Computed values

Crystal  Space group  Method  Remark  Magnetic moment per atom [Bohr magnetons per atom]
FeCo₃Ga₄  P4/mmm  rVV10  doubtful  0.23
MgGa₂GeSb₄  I-4  r²SCAN+rVV10  -  0.00
Cs₂SrPb(CO₃)TeF₂  P-6m2  r2SCAN  -  0.00
Fe₂CoPt  I4/mmm  vdW-DF2  -  1.84
BaNpF₆  Fm-3m  r2SCAN  -  0.38
MgAs₄  P4₁2₁2  HSEsol  -  0.00
AgInSe₂  R-3m  r2SCAN  -  0.00
CuAl₄  Cmmm  r2SCAN  -  0.00
La₅Zn₂Te  I4/mcm  r2SCAN  -  0.03
Ba₃MnSb₂O₉  P-3m1  r²SCAN+U  -  0.00
BiMgSbO₆  P4₂nm  r2SCAN  -  0.00
CaAs₂O₆  P-31m  r²SCAN+rVV10  -  0.00
BaMnTaO₅  P-1  r²SCAN+U  -  0.00
ZrNbFe₂  P4/mmm  PBEsol  doubtful  0.26
TaPtCu  Ama2  r2SCAN  -  0.00
LaScSi₂O₄N₂  C2/c  HSE06  -  0.00
BiFeS3  Pcca  r²SCAN+rVV10  -  0.00
NaCl-type NpTe  -  r²SCAN+rVV10  -  0.00
ScNbO₄  P2₁2₁2  r2SCAN  -  0.00
CuZn₂AsO₆  C2/c  r2SCAN  -  0.00
zircon-type YCrO₄  -  vdW-DF2  -  0.17
NiCo₃  P4/mmm  r2SCAN  -  1.58
RbScS₂  R-3m  r2SCAN  -  0.00
MgTi₄N₅  C2/m  r2SCAN  -  0.00